Simulation summary

PtNi (R-3m) / EAM (force field) / unit cell volume (hexagonal axes, Z = 3) 75.93 Å³
SrCaTi2O6 (I-42m) / HSE06 / volume of the conventional unit cell (20 atoms) 229.9 Å³
MoHfCN (P4/mmm) / PBEsol / volume of the conventional unit cell (Z = 1) 43.64 Å³
GaSnTe (R-3m) / rVV10 / cell volume (hexagonal axes, Z = 6) 608.1 Å³ / volume per atom 33.78 Å³
Na6BeS4 (P63mc) / r²SCAN / unit-cell volume (22 atoms) 442.9 Å³
Hf2AuNiCu2In2 (P-4m2) / HSE06 / cell volume V (8 atoms) 134.0 Å³
Ta2RhPt (Cmmm) / rev-vdW-DF2 / unit cell volume (Z = 2) 127.2 Å³
MoPt2S6 (C2/m) / rev-vdW-DF2 / unit-cell volume (18 atoms) 335.0 Å³
VF2 (P42/mnm) / WC / unit cell volume 72.83 Å³ / number of formula units Z 2
LuIn2GaO6 (R3) / PBE / unit cell volume (hexagonal axes, Z = 3) 375.5 Å³
Ba6Sr8Ca (R-3) / PET-OMAD-S (machine-learned potential) / volume of the unit cell (hexagonal axes, 45 atoms) 2463 Å³
Sr2Bi2Se5 (P-3m1) / r²SCAN / volume of the unit cell (Z = 1) 275.0 Å³
HfVTa4Si4 (P4/m) / PBEsol / unit cell volume 153.6 Å³ / number of formula units Z 1
Nb2Se3 (P63/mmc) / r²SCAN+rVV10 / unit cell volume 202.3 Å³ / number of atoms in the cell 10
Y2InN (C2/m) / MACE-MPA-0 (machine-learned potential) / unit-cell volume 168.8 Å³ / number of formula units Z 2
delafossite AuAlO2 (R-3m) / PBE / conventional cell volume (hexagonal axes) 135.5 Å³ / number of atoms in the cell 12 / volume per atom 11.30 Å³
Na6VWO8 (P2) / PET-OMat-S (machine-learned potential) / cell volume 195.6 Å³ / number of formula units Z 1 / volume per atom 12.22 Å³
Cu3BeFe8O16 (C2) / r²SCAN+U / cell volume V 579.0 Å³ / number of atoms in the cell 56
Nb2NiOs5 (Amm2) / r²SCAN / conventional cell volume (16 atoms) 232.2 Å³
rock-salt hafnium carbide (Fm-3m) / LDA / unit cell volume 95.92 Å³ / number of formula units Z 4 / volume per atom 11.99 Å³
Pd5Sn (C2/m) / AM05 / cell volume 182.4 Å³ / number of atoms in the cell 12
zircon-type lutetium orthovanadate / r²SCAN / volume of the unit cell 308.2 Å³ / number of formula units Z 4 / volume per atom 12.84 Å³
bismuth orthoborate (BiBO3) (P63mc) / r²SCAN+rVV10 / conventional cell volume 123.5 Å³ / number of formula units Z 2 / volume per atom 12.35 Å³
W2O3Cl6 (Cmm2) / r²SCAN+D4 / cell volume V (Z = 2) 569.8 Å³